DFT results

With PBE+U, we obtain for barium iron tantalate (space group Fm-3m) (remark: other calculations of this phase find no net moment) a magnetic moment of 5.0 μB/formula unit.